At the r2SCAN meta-GGA level, Ba3Au4Ga4 (Immm) shows a total spin moment of 0.00 μB per formula unit.

According to r2SCAN meta-GGA, Cs2TlPCl6 (Fm-3m) has a total magnetic moment per formula unit of 0.00 Bohr magnetons.

At the r2SCAN meta-GGA level, Hf15PtC8N8 (P1) shows a total magnetic moment per formula unit of 0.00 Bohr magnetons.

At the r2SCAN+rVV10 level, InSnSiN3 (Pmn21) shows a total magnetic moment of 0.00 μB per formula unit.

According to r2SCAN meta-GGA, K5Cu10Mg2Sb4Se2F7 (I4/mmm) has a total spin moment of 0.00 μB/formula unit.

According to HSE06+D3, Mg7Ga8SiSe12S8 (P3m1) has a magnetic moment of 0.00 μB per formula unit.

At the r2SCAN+rVV10 level, Rb2LiNpS4 (P2/m) shows a magnetic moment of 0.00 μB per formula unit.

According to r2SCAN+U, K2CuMnF6 (I4/mmm) has a magnetic moment of 4.0 μB per formula unit.